Al2Zn5S8 [I-4m2] / the RPA on the bulk modulus (on r2SCAN's orbitals) / bulk modulus by the RPA: 65.7 GPa
InPt7Sb2 [I4/mmm] / the RPA on the bulk modulus (on r2SCAN's orbitals) / bulk modulus by the RPA: 189 GPa
Zn4SeS3 [R3m] / the RPA on the bulk modulus (on r2SCAN's orbitals) / bulk modulus by the RPA: 74.8 GPa